First-principles data

Nd$_{2}$TiO$_{2}$Se$_{3}$ (C2/m, no. 12) | r2SCAN meta-GGA (remark: 4f levels left out) | calculated band gap: 0.16 eV